We ran r2SCAN on Pr2Zn6Ge3 [P-62m] and found that its energy above hull is 0.0 meV/atom, its states at Fermi level is 0.12 per eV per atom, its unenhanced Sommerfeld coefficient is 3.1 mJ/(mol K²) and its density is 7.17 g/cm³. We ran r2SCAN on Y6Al2Sn [Immm] and found that its energy above hull is 44 meV/atom, its cohesive energy is 4.34 eV/atom, its states at Fermi level is 0.67 per eV per atom, its unenhanced Sommerfeld coefficient is 14.31 mJ/(mol K²), its density is 4.59 g/cm³ and its formation energy with spin-orbit coupling is -0.437 eV/atom. We ran r2SCAN on LaCu2InSn [No. 129] and found that its energy above hull is 0.0 meV/atom, its cohesive energy is 3.96 eV/atom, its states at Fermi level is 0.40 per eV per atom, its unenhanced Sommerfeld coefficient is 4.75 mJ/(mol K²), its density is 7.76 g/cm³ and its formation energy with spin-orbit coupling is -0.489 eV/atom. We ran r2SCAN on LaRuAl3 [No. 194] and found that its energy above hull is 76 meV/atom, its cohesive energy is 4.77 eV/atom, its states at Fermi level is 0.22 per eV per atom, its unenhanced Sommerfeld coefficient is 2.55 mJ/(mol K²) and its density is 5.23 g/cm³. When La2MnSb4 [No. 115] is calculated with r2SCAN+rVV10, the energy above hull is 36 meV/atom, the cohesive energy is 4.22 eV/atom, the states at Fermi level is 0.33 per eV per atom, the unenhanced Sommerfeld coefficient is 5.39 mJ/(mol K²), the density is 6.68 g/cm³ and the formation energy with spin-orbit coupling is -0.921 eV/atom. We ran r2SCAN on AgAu14Bi [No. 123] and found that its energy above hull is 44 meV/atom, its cohesive energy is 3.29 eV/atom, its states at Fermi level is 0.31 per eV per atom, its unenhanced Sommerfeld coefficient is 11.7 mJ/(mol K²), its density is 17.49 g/cm³ and its formation energy with spin-orbit coupling is 0.049 eV/atom. We ran r2SCAN on SrRhAs2 [No. 44] and found that its energy above hull is 45 meV/atom, its cohesive energy is 4.14 eV/atom, its states at Fermi level is 0.52 per eV per atom, its unenhanced Sommerfeld coefficient is 4.92 mJ/(mol K²) and its density is 6.35 g/cm³. We ran r2SCAN on Y2Rh5ZnGe2 [P4/mbm] and found that its energy above hull is 40 meV/atom, its cohesive energy is 5.26 eV/atom, its states at Fermi level is 0.18 per eV per atom, its unenhanced Sommerfeld coefficient is 4.3 mJ/(mol K²) and its density is 9.09 g/cm³.